1. trigonal Ni₄O₅ (space group P3̄m1): r2SCAN meta-GGA net magnetic moment μ 0.05 μB per atom